First-principles data

Compound & Symmetry & Method & Band gap E_g including spin-orbit coupling (r2SCAN) [eV] \\
\hline
C6H8CdN10S2 & P21/c & r²SCAN + spin-orbit coupling & 4.46 \\